DFT results

CeWO4Cl (space group Pc) was studied in GGA-PBEsol, where its μ_spin(Ce) equals 0.74 μB.